With MS-PBEl, we obtain for hexagonal intermetallic NbRuPd (P6_3/mmc, #194) a volume of the conventional unit cell of 91.71 Å³, a number of formula units Z of 2 and a volume per atom of 15.29 Å³.
Calculations on orthorhombic divanadium phosphide (Pnma, #62) with PET-OMat-S (machine-learned potential) yield a volume of the conventional unit cell of 152.9 Å³ and a number of atoms in the cell of 12.
With PET-MAD-S 1.6 (machine-learned potential), we obtain for Pb2GeSTe2 (P3m1) a volume of the conventional unit cell (Z = 1) of 181.8 Å³.
Calculations on rhombohedral Al2 As1 In4 N3 P2 (R3, #146) with PBEsol yield a volume of the conventional unit cell (hexagonal axes, 36 atoms) of 660.2 Å³.
Calculations on cubic intermetallic MgScAuCu (F-43m, #216) with HSE12s yield a volume of the conventional unit cell (Z = 4) of 282.3 Å³.
With PBEsol, we obtain for monoclinic ordered Ta0.5Nb0.5P (Pc, #7) a volume of the conventional unit cell of 124.0 Å³, a number of atoms in the cell of 8 and a volume per atom of 15.50 Å³.
Calculations on inverse spinel nickel manganite (Imma, #74) with r²SCAN+U yield a volume of the conventional unit cell (Z = 4) of 305.5 Å³.
With PBE, we obtain for orthorhombic intermetallic TmAu (Cmcm, #63) a volume of the conventional unit cell (8 atoms) of 184.8 Å³.
With PBE, we obtain for Zn4S3Se (Cmmm) a volume of the conventional unit cell of 278.2 Å³, a number of formula units Z of 2 and a volume per atom of 17.39 Å³.
Calculations on Mn2FeNi (P4/mmm) with PBE (remark: doubtful) yield a volume of the conventional unit cell of 42.05 Å³, a number of formula units Z of 1 and a volume per atom of 10.51 Å³.
With PBEsol, we obtain for orthorhombic ordered PbTi0.5Hf0.5O3 (Amm2, #38) a volume of the conventional unit cell (20 atoms) of 264.6 Å³.
With PBE, we obtain for rhombohedral scandium oxide (R-3c, #167) a volume of the conventional unit cell (hexagonal axes) of 355.5 Å³ and a number of formula units Z of 6.
Calculations on tetragonal palladium gold antimonide PdAuSb4 (P4/mmm, #123) with PBEsol yield a volume of the conventional unit cell of 147.4 Å³, a number of formula units Z of 1 and a volume per atom of 24.56 Å³.
With r²SCAN, we obtain for monoclinic sodium lithium lead oxide Na2Li2PbO4 (C2/m, #12) a volume of the conventional unit cell (Z = 2) of 226.3 Å³ and a volume per atom of 12.57 Å³.
Calculations on δ-tungsten mononitride (P-6m2, #187) with PBEsol yield a volume of the conventional unit cell (Z = 1) of 20.11 Å³.
Calculations on BaAgCuSi (R3m) with PET-MAD-S 1.6 (machine-learned potential) yield a volume of the conventional unit cell (hexagonal axes, 12 atoms) of 279.4 Å³.
With SevenNet-l3i5 (machine-learned potential), we obtain for TlBiS2 (R-3m) a volume of the conventional unit cell (hexagonal axes) of 334.1 Å³ and a number of atoms in the cell of 12.
Calculations on Sc2CuAl8 (P4/mmm) with r²SCAN yield a volume of the conventional unit cell of 184.0 Å³ and a number of atoms in the cell of 11.
With PBEsol, we obtain for HfNb3C2P2 (P3m1) a volume of the conventional unit cell of 109.0 Å³ and a number of formula units Z of 1.
Calculations on hexagonal intermetallic Ni7Pb (P-6m2, #187) with GAM (remark: doubtful) yield a volume of the conventional unit cell of 101.1 Å³ and a number of formula units Z of 1.
Calculations on monoclinic intermetallic Co3Al4 (C2/m, #12) with PBEsol yield a volume of the conventional unit cell of 192.7 Å³, a number of atoms in the cell of 14 and a volume per atom of 13.76 Å³.
With LDA, we obtain for orthorhombic zinc copper gallium selenide Zn2CuGaSe4 (Fmm2, #42) a volume of the conventional unit cell (32 atoms) of 702.3 Å³.
Calculations on Pt3Cd (Pm-3m) with LDA yield a volume of the conventional unit cell (4 atoms) of 61.50 Å³ and a volume per atom of 15.38 Å³.
With r²SCAN, we obtain for rhombohedral lanthanum uranium oxide La6UO12 (R-3, #148) a volume of the conventional unit cell (hexagonal axes, Z = 3) of 950.2 Å³.
Calculations on cubic cesium magnesium fluoride (Pm-3m, #221) with r²SCAN+rVV10 yield a volume of the conventional unit cell of 72.55 Å³ and a number of atoms in the cell of 5.
Calculations on orthorhombic As1 Au3 O6 (Cmmm, #65) with SevenNet-l3i5 (machine-learned potential) yield a volume of the conventional unit cell (20 atoms) of 271.2 Å³.
Calculations on tetragonal intermetallic Gd2Ag2In (P4/mbm, #127) with r²SCAN yield a volume of the conventional unit cell (Z = 2) of 244.4 Å³ and a volume per atom of 24.44 Å³.
Calculations on RbNaPb2Sb2 (Cm) with r²SCAN0 yield a volume of the conventional unit cell of 434.1 Å³ and a number of atoms in the cell of 12.
Calculations on B27 titanium monosilicide with PBE yield a volume of the conventional unit cell (8 atoms) of 119.6 Å³.
With r²SCAN+rVV10, we obtain for L12 YPt3 (Pm-3m) a volume of the conventional unit cell (4 atoms) of 68.27 Å³ and a volume per atom of 17.07 Å³.
Calculations on BaIrNiZn (R3m) with PBEsol yield a volume of the conventional unit cell (hexagonal axes) of 254.5 Å³ and a number of atoms in the cell of 12.
With r²SCAN, we obtain for Ni2As (Cmc21) a volume of the conventional unit cell (Z = 8) of 292.8 Å³ and a volume per atom of 12.20 Å³.